Simulation summary

Formula; Symmetry; Case; Method; Median mean free path of heat carriers [nm]; Median group velocity of heat-carrying phonons [km/s]; τ_median of heat-conducting phonons [ps]
tricalcium uranate; R-3; 600 K; r²SCAN; 23; 2.7; 8.4
Mn2VS4; P-1; 300 K; r²SCAN; 54; 3.0; 16
CuGa2AsSe2; I-4m2; 300 K; r²SCAN; 130; 2.3; 41
RbV(SO4)2; R-3; 600 K; r²SCAN+U; 1.9; 2.6; 0.81